HBO2 (space group Cc) / DFT-r2SCAN / formation enthalpy -1.9 eV/atom; vs expt.: HBO2 (phase not stated): formation enthalpy = -794.25 kJ/mol (298.15 K)